Hf2Fe3Sn(10-10) surface (P63/mmc, No. 194), d_slab = 8.8 Å by hybrid DFT (HSE06) (remark: doubtful: it includes the strain energy of another functional's geometry) => surface energy 2.2 J/m²
C12H22Cl2MgN10O6 (P-1) by r2SCAN with spin–orbit coupling => valence spin splitting 0.00 meV, valence spin splitting coefficient α 0.00 eV Å, conduction spin splitting 0.00 meV, conduction spin splitting coefficient α 0.00 eV Å